Simulation summary

formula	theory	remark	n(633 nm)
zinc indium oxide glass (Zn0.79In0.21O1.105)	r²SCAN with HSE06's shift	a learned potential made the glass	2.148
In0.76Si0.24Ox glass	r²SCAN with HSE06's shift	a learned potential made the glass	1.939
In-Ga-O glass (cation ratio In:Ga = 60:40)	r²SCAN with HSE06's shift	a learned potential made the glass	2.058
amorphous Ga78Sn22 oxide	r²SCAN with HSE06's shift	a learned potential made the glass	1.939
Ga0.66Zn0.18In0.08Sn0.08Ox glass	r²SCAN with HSE06's shift	a learned potential made the glass	1.949
In0.42Zn0.4Mg0.18Ox glass	r²SCAN with HSE06's shift	a learned potential made the glass	2.045
Ga0.53In0.25Al0.12Zn0.1Ox glass	r²SCAN with HSE06's shift	a learned potential made the glass	1.925
In0.76Ga0.11Si0.07Zn0.06Ox glass	r²SCAN with HSE06's shift	a learned potential made the glass	2.050